| Formula | Symmetry | System | Method | Theoretical band gap [eV] |
|---|---|---|---|---|
| Ti5WRu4 | P4/mmm | (110) surface, 8.6 Å film | hybrid DFT (HSE06) | 0.00 |